Task: estimate the PBEsol+DMFT result for the TiMnCoGe(110) surface in F-43m (film thickness 4.1 Å).
Answer: largest local d moment surviving at long times in the paramagnet 2.024 Bohr magnetons and maximum short-time (τ = 0) d-shell moment 2.675 Bohr magnetons